Simulation summary

| compound | symmetry | method | imaginary part of the film's refractive index at 248 nm | film refractive index at 248 nm |
|---|---|---|---|---|
| PrMgTl | P-62m, No. 189 | r2SCAN, with independent particles | 2.47 | 1.36 |
| Sc2Zr3N6 | C2/m, No. 12 | r2SCAN with the gap of HSE06, with independent particles | 1.15 | 2.53 |